Simulation summary

tetragonal Ni2RhCu in P4/mmm by DFT (r2SCAN) => hull distance 41 meV per atom, E_coh 4.62 eV per atom, DOS at the Fermi level 0.62 per eV per atom, γ_bare 5.80 mJ/(mol K²), crystallographic density Dx 10.07 g/cm^3
tetragonal LaCoZn6 in P4/mmm by PBEsol+DMFT (remark: not the ground state) => linear specific heat coefficient γ 20.696 mJ/(mol K²)
trigonal MgZn2P2 in P-3m1 by r2SCAN, harmonic => band-edge frequency ratio f_upper/f_lower of the first phononic bandgap calculated with r2SCAN (1 if no gap exists) 1, ZPVE (r²SCAN) 35.9 meV per atom, DFT (r2SCAN) vibrational entropy at T = 298 K 153.5 J/(mol K)
orthorhombic Ni5Rh6Zn in Immm by DFT (r2SCAN) => hull distance 62 meV per atom, E_coh 4.79 eV per atom, DOS at the Fermi level 0.98 per eV per atom, γ_bare 27.8 mJ/(mol K²), crystallographic density Dx 10.69 g/cm^3
tetragonal TiAu2 in I4/mmm by PBEsol+DMFT => linear specific heat coefficient γ 6.243 mJ/(mol K²)
trigonal ZrTi2Te6 in P-31m by r2SCAN+rVV10 => hull distance 13 meV per atom, E_coh 4.32 eV per atom, DOS at the Fermi level 0.37 per eV per atom, γ_bare 7.83 mJ/(mol K²), crystallographic density Dx 6.16 g/cm^3, formation energy with SOC -0.889 eV per atom
CaAu4Zn9 in I4/mcm by DFT (r2SCAN) => hull distance 0.0 meV per atom, E_coh 2.39 eV per atom, DOS at the Fermi level 0.33 per eV per atom, γ_bare 10.8 mJ/(mol K²), crystallographic density Dx 10 g/cm^3, formation energy with SOC -0.327 eV per atom
cubic CaAu2In in Fm-3m by DFT (r2SCAN) => min. optical phonon freq. at Γ (imag. as negative) 54.42 cm⁻¹, mean coefficient of linear thermal expansion at T = 300 K 29.00 ppm/K, Grüneisen parameter at 300 K 3.257, constant-pressure heat capacity at 300 K 106.84 J/(mol K), S(298.15 K) 210.28 J/(mol K)
Ti4V9 in R-3m by DFT (r2SCAN) => hull distance 127 meV per atom, E_coh 4.56 eV per atom, DOS at the Fermi level 1.01 per eV per atom, γ_bare 30.8 mJ/(mol K²), crystallographic density Dx 5.68 g/cm^3
SrMn2O3 in Immm by r2SCAN+U, quasi-harmonic to first order, at constant pressure, with the electrons' part, if any => constant-pressure heat capacity Cp at 300 K calculated with r2SCAN+U 131.4 J/(mol K)
orthorhombic Y2Ru3Ge5 in Ibam, element: Y by PBEsol, harmonic => upper bound over lower bound of the lowest phononic bandgap from DFT-PBEsol (taken as 1 without a gap) 1.03, ZPE (PBEsol) 31.9 meV per atom, vibrational contribution to the entropy at T = 298 K from DFT-PBEsol 325 J/(mol K), average Y vibrational frequency (PBEsol) 134 cm⁻¹, yttrium mean force constant ⟨F⟩ calculated with PBEsol 102 N/m, PBEsol rms displacement of Y along one axis at 0 K 0.0394 Å
Hf2ZrTiO8 in Cmmm by DFT (PBEsol) => min. optical phonon freq. at Γ (imag. as negative) 80.86 cm⁻¹, mean coefficient of linear thermal expansion at T = 300 K 3.678 ppm/K, Grüneisen parameter at 300 K 0.904, constant-pressure heat capacity at 300 K 231.4 J/(mol K), S(298.15 K) 230.8 J/(mol K)